Calculated properties

Within PET-OMAD-S (machine-learned potential), monoclinic K2YBiS4 (P2/m) (+2.25% uniaxial strain along [100]) is found to have a lowest optical-branch frequency at the BZ center (negative for an imaginary mode) of 59.81 1/cm.

Within r2SCAN, monoclinic LiVTe2 (C2/m) is found to have a worst-axis resistivity scaling figure of merit ρ_0 × λ of 132 ×10⁻¹⁶ Ω m² and a transport spin polarization of 45 %.

Cs2Hg2PdCl8 (C2/m) was studied in HSE06, where its calculated direct band gap equals 3.43 eV, its calculated band gap in the presence of spin-orbit coupling equals 3.35 eV and its calculated lowest direct bandgap including spin-orbit interaction equals 3.37 eV.

Within r2SCAN, hexagonal V5Ge3B (P63/mcm) is found to have a relative change in cell parameter a (%) for a relative volume change of 1% of 0.37 and a % change in c per 1% change in cell volume of 0.27.